We ran r²SCAN+rVV10 on C26H28CdN4O8 in P-1, triclinic and found that its mean N Bader volume is 13.7 Å^3, its mean H Bader volume is 5.6 Å^3, its mean Cd Bader volume is 14.6 Å^3, its mean C Bader volume is 9.5 Å^3 and its mean O Bader volume is 15.6 Å^3.
We ran r²SCAN on the Ti-Nb-Fe compound TiNbFe4 in P-3m1, trigonal and found that its bulk modulus B is 154 GPa.
We ran SOGGA on the Cu-Au-Ag compound Cu3AuAg8 in C2/m, monoclinic and found that its heat of formation is 0.1 eV/atom.
We ran HSE on C9H13N3O5 in P2_1, monoclinic and found that its calculated lowest direct bandgap is 5.69 eV and its calculated energy gap including spin-orbit interaction is 5.69 eV.